Calculated properties

DFT (r2SCAN) predicts that Au6 Sr2 Zn3 (R-3c) has a formation energy of -0.59 eV/atom.

r2SCAN+U predicts that Co3 Li4 Ni3 O12 (P-1) has a formation energy of -1.38 eV/atom.

r2SCAN+U predicts that Nb1 O4 V1 (P2_1/c) has a formation energy of -2.81 eV/atom.

DFT (r2SCAN) predicts that Ba1 Mg11 (I4_1/amd) has a formation energy of -0.06 eV/atom.

DFT (r2SCAN) gives Ge1 Ni6 Si1 (P4/mmm) a formation energy of -0.34 eV/atom.

DFT (r2SCAN) gives CuZr2N3 (Immm) a formation energy of -1.31 eV/atom.

DFT (r2SCAN) gives Y3BiRu4O14 (R-3m) a formation energy of -2.15 eV/atom.

DFT (r2SCAN) gives Ga4 Ir1 Y1 (Pmma) a formation energy of -0.61 eV/atom.